DFT results

trigonal Sr3As4O12I2 (#147) / r²SCAN+rVV10 / cell volume: 361.6 Å³ / number of atoms in the cell: 21
tetragonal Ca4GeS5 (#79) / PET-OMat-S (machine-learned potential) / cell volume V: 462.0 Å³ / number of formula units Z: 2
Cs2LiNp3O12 (R-3m) / DFT-r2SCAN / unit cell volume (hexagonal axes): 942.3 Å³ / number of atoms in the cell: 54 / volume per atom: 17.45 Å³
trigonal ordered Sc0.5Al9.5N9 (#156) / DFT-r2SCAN / volume of the conventional unit cell (38 atoms): 417.2 Å³ / volume per atom: 10.98 Å³
monoclinic BeGe2F6 (#5) / r²SCAN+rVV10 / conventional cell volume (Z = 2): 257.4 Å³
triclinic Cu3P2O8 (#2) / DFT-r2SCAN (remark: not the ground state) / unit cell volume: 142.0 Å³ / number of atoms in the cell: 13 / volume per atom: 10.93 Å³
tetragonal SnAu6In2Sr4Ge7 (#121) / PET-OMAD-S (machine-learned potential) / cell volume: 879.8 Å³ / number of formula units Z: 2 / volume per atom: 21.99 Å³
tetragonal CuCsO (#139) / r²SCAN+rVV10 / volume of the unit cell: 569.8 Å³ / number of formula units Z: 8
WMo2Al (P42/mmc) / DFT-r2SCAN / cell volume (8 atoms): 121.6 Å³ / volume per atom: 15.20 Å³
rock-salt InP (Fm-3m) / GFN1-xTB (tight binding) / unit cell volume (8 atoms): 160.6 Å³
BeSnPAs (I212121) / DFT-r2SCAN / unit cell volume (Z = 4): 336.7 Å³ / volume per atom: 21.04 Å³
rhombohedral Al3CuNi3 (#160) / EAM (force field) (remark: doubtful: it relaxed to a cell whose proportions differ from the given one's by over 8%) / volume of the unit cell (hexagonal axes): 282.2 Å³ / number of formula units Z: 3